NbZrHf$_2$N$_4$ (R$\bar{3}$m), (11$\bar{2}$0) surface plane, thickness t = 4.7 Å by PBEsol+DMFT => linear specific heat coefficient γ 14.408 mJ/(mol K²)
Pt$_2$Mg$_2$Ca (P4/mbm) by r²SCAN => E above hull 76 meV atom⁻¹, cohesive energy 4.19 eV per atom, total DOS at the Fermi energy 0.35 per eV per atom, Sommerfeld constant without mass enhancement 4.10 mJ/(mol K²), mass density 8.76 g/cm^3, formation energy with SOC -0.785 eV per atom
Ir$_3$Co$_3$Cr$_2$ (Fmmm) by PBEsol+DMFT => linear specific heat coefficient γ 43.384 mJ/(mol K²)
Al$_3$AgCo$_2$ (P4/mmm) by PBEsol+DMFT => linear specific heat coefficient γ 10.560 mJ/(mol K²)
Mg$_2$ScLa$_5$ (I4/mmm) by r²SCAN => E above hull 94 meV atom⁻¹, cohesive energy 3.37 eV per atom, total DOS at the Fermi energy 1.19 per eV per atom, Sommerfeld constant without mass enhancement 22.48 mJ/(mol K²), mass density 4.99 g/cm^3
Mn3Al2Ge (Cmmm) by r²SCAN => E above hull 20 meV atom⁻¹, cohesive energy 3.71 eV per atom, total DOS at the Fermi energy 0.42 per eV per atom, Sommerfeld constant without mass enhancement 5.88 mJ/(mol K²), mass density 5.81 g/cm^3
SrGeN2 (C2/c) by r²SCAN => vibrational entropy at 50 K 6.8 J/(mol K), vibrational entropy at 100 K 23.2 J/(mol K), vibrational entropy at 200 K 56.4 J/(mol K), vibrational entropy at 298 K 84.0 J/(mol K), vibrational entropy at 600 K 143.6 J/(mol K), vibrational entropy at 1000 K 192.0 J/(mol K)
Cd$_2$BeSTe$_2$ (I$\bar{4}$m2) by PET-OMAD-S (machine-learned potential) => frequency of the lowest Γ-point optical mode (negative values denote imaginary frequencies) 46.89 cm^-1, mean coefficient of linear thermal expansion at T = 300 K 6.913 10⁻⁶/K, average Grüneisen parameter at 300 K 0.745, Cp (300 K) 138.30 J/(mol K), absolute entropy at 298.15 K 221.82 J/(mol K)
Sc2SiTe (R-3m) by r²SCAN => E above hull 45 meV atom⁻¹, cohesive energy 4.82 eV per atom, total DOS at the Fermi energy 0.15 per eV per atom, Sommerfeld constant without mass enhancement 1.40 mJ/(mol K²), mass density 4.40 g/cm^3, formation energy with SOC -1.068 eV per atom
Mg$_2$SeO$_3$F$_2$ (Pnma) by r²SCAN => isochoric heat capacity C$_V$ at T = 50 K 16.0 J/(mol K), isochoric heat capacity C$_V$ at T = 100 K 57.6 J/(mol K), isochoric heat capacity C$_V$ at T = 200 K 120.8 J/(mol K), isochoric heat capacity C$_V$ at T = 298 K 152.8 J/(mol K), isochoric heat capacity C$_V$ at T = 600 K 184.8 J/(mol K), isochoric heat capacity C$_V$ at T = 1000 K 193.6 J/(mol K)
TiHfC$_2$ (P4/mmm) by GGA-PBEsol => frequency of the lowest Γ-point optical mode (negative values denote imaginary frequencies) 226.5 cm^-1, mean coefficient of linear thermal expansion at T = 300 K 5.948 10⁻⁶/K, CTE perpendicular to c at 300 K 5.980 10⁻⁶/K, c-axis coefficient of thermal expansion (CTE) at 300 K 5.884 10⁻⁶/K, average Grüneisen parameter at 300 K 1.672, Cp (300 K) 73.72 J/(mol K)
Sc$_4$AsP$_2$S (P2/m) by r²SCAN => E above hull 4 meV atom⁻¹, cohesive energy 5.41 eV per atom, total DOS at the Fermi energy 0.23 per eV per atom, Sommerfeld constant without mass enhancement 4.32 mJ/(mol K²), mass density 3.82 g/cm^3
Cs2AgMnSe4 (Fddd) by r2SCAN+rVV10 => E above hull 103 meV atom⁻¹, cohesive energy 3.19 eV per atom, total DOS at the Fermi energy 0.09 per eV per atom, Sommerfeld constant without mass enhancement 1.68 mJ/(mol K²), mass density 4.83 g/cm^3
Sn$_2$CuCo (P$\bar{3}$m1) by PBEsol+DMFT => linear specific heat coefficient γ 7.576 mJ/(mol K²)
PtFeCaSi$_2$ (I$\bar{4}$m2) by PBEsol+DMFT => linear specific heat coefficient γ 6.510 mJ/(mol K²)
NiSr$_4$Sb$_3$O$_{12}$ (Im$\bar{3}$m) by r2SCAN+U => E above hull 82 meV atom⁻¹, total DOS at the Fermi energy 0.11 per eV per atom, Sommerfeld constant without mass enhancement 5.0 mJ/(mol K²), mass density 6.07 g/cm^3, formation energy with SOC -2.294 eV per atom
Al$_2$Rh$_5$As (Pbam) by r²SCAN => E above hull 47 meV atom⁻¹, cohesive energy 5.39 eV per atom, total DOS at the Fermi energy 0.68 per eV per atom, Sommerfeld constant without mass enhancement 12.88 mJ/(mol K²), mass density 9.74 g/cm^3
AgSr$_2$Te$_3$ (Cmcm) by r2SCAN+rVV10 => E above hull 121 meV atom⁻¹, cohesive energy 3.69 eV per atom, total DOS at the Fermi energy 0.63 per eV per atom, Sommerfeld constant without mass enhancement 8.94 mJ/(mol K²), mass density 5.60 g/cm^3, formation energy with SOC -1.264 eV per atom
Ir$_3$PdSe$_8$ (C2/m) by r2SCAN+rVV10 => E above hull 49 meV atom⁻¹, cohesive energy 4.41 eV per atom, total DOS at the Fermi energy 0.44 per eV per atom, Sommerfeld constant without mass enhancement 12.5 mJ/(mol K²), mass density 9.15 g/cm^3, formation energy with SOC -0.347 eV per atom
Al$_2$CuZr$_2$ (C2/m) by r²SCAN => E above hull 48 meV atom⁻¹, cohesive energy 4.95 eV per atom, total DOS at the Fermi energy 0.46 per eV per atom, Sommerfeld constant without mass enhancement 5.35 mJ/(mol K²), mass density 5.52 g/cm^3
AsTe (Fm$\bar{3}$m) by r2SCAN+rVV10 => isochoric heat capacity C$_V$ at T = 50 K 27.8 J/(mol K), isochoric heat capacity C$_V$ at T = 100 K 42.4 J/(mol K), isochoric heat capacity C$_V$ at T = 200 K 47.8 J/(mol K), isochoric heat capacity C$_V$ at T = 298 K 49.0 J/(mol K), isochoric heat capacity C$_V$ at T = 600 K 49.6 J/(mol K), isochoric heat capacity C$_V$ at T = 1000 K 49.8 J/(mol K)
Ir$_2$Y$_3$Si (Pnma) by r²SCAN => E above hull 85 meV atom⁻¹, cohesive energy 6.11 eV per atom, total DOS at the Fermi energy 0.71 per eV per atom, Sommerfeld constant without mass enhancement 9.96 mJ/(mol K²), mass density 8.37 g/cm^3, formation energy with SOC -0.886 eV per atom
AlCuMgLi (F$\bar{4}$3m) by r2SCAN, harmonic => r2SCAN ratio of the top to the bottom of the first phonon gap (1 if gapless) 1.13, zero-point energy (ZPE) calculated with r2SCAN 45.6 meV atom⁻¹, r2SCAN vibrational entropy at 298 K 101.2 J/(mol K)
SrS$_2$O$_7$ (P$\bar{1}$) by r²SCAN => isochoric heat capacity C$_V$ at T = 50 K 50 J/(mol K), isochoric heat capacity C$_V$ at T = 100 K 85 J/(mol K), isochoric heat capacity C$_V$ at T = 200 K 130 J/(mol K), isochoric heat capacity C$_V$ at T = 298 K 162 J/(mol K), isochoric heat capacity C$_V$ at T = 600 K 211 J/(mol K), isochoric heat capacity C$_V$ at T = 1000 K 233 J/(mol K)
BaTe (Pm-3m) by r2SCAN+rVV10, harmonic, at constant volume => harmonic heat capacity at 298 K by r2SCAN 49.4 J/(mol K)
Zn$_6$PdHf$_2$ (P$\bar{3}$m1) by r²SCAN => E above hull 84 meV atom⁻¹, cohesive energy 3.11 eV per atom, total DOS at the Fermi energy 0.53 per eV per atom, Sommerfeld constant without mass enhancement 11.16 mJ/(mol K²), mass density 10.03 g/cm^3, formation energy with SOC -0.257 eV per atom
NbInBa$_4$O$_8$ (Cmmm) by r²SCAN => vibrational entropy at 50 K 38 J/(mol K), vibrational entropy at 100 K 123 J/(mol K), vibrational entropy at 200 K 272 J/(mol K), vibrational entropy at 298 K 384 J/(mol K), vibrational entropy at 600 K 606 J/(mol K), vibrational entropy at 1000 K 780 J/(mol K)
gadolinium palladium germanide (GdPd2Ge2) (Fmmm, #69) by PBEsol+DMFT => linear specific heat coefficient γ 5.355 mJ/(mol K²)
ZnRu$_2$W (Fm$\bar{3}$m), at 7.5 GPa by PBEsol+DMFT => linear specific heat coefficient γ 1.388 mJ/(mol K²)
Ti$_8$C$_2$N$_3$ (R$\bar{3}$m), element: Ti by r2SCAN, harmonic, at constant volume => harmonic heat capacity at 298 K by r2SCAN 240 J/(mol K)
Al$_2$Mg$_9$Ba (I4$_1$/amd) by r²SCAN => E above hull 4 meV atom⁻¹, cohesive energy 2.13 eV per atom, total DOS at the Fermi energy 0.46 per eV per atom, Sommerfeld constant without mass enhancement 12.8 mJ/(mol K²), mass density 2.33 g/cm^3
Ni$_9$Hf$_2$Mg (P4/mmm), (001) biaxial strain, ε = +1.6% by PBEsol+DMFT => linear specific heat coefficient γ 43.33 mJ/(mol K²)